Computed values

Al4GaInN6 (space group Cm) | vdW-DF3-opt2 | unit cell volume: 276.3 Å³ | number of formula units Z: 2
WC-type ZrSe | GFN1-xTB (tight binding) | unit cell volume: 44.65 Å³ | number of formula units Z: 1